* CdZnSe$_2$ (space group No. 160): Stillinger-Weber (force field) volume of the conventional unit cell (hexagonal axes) 300.9 Å³, number of formula units Z 3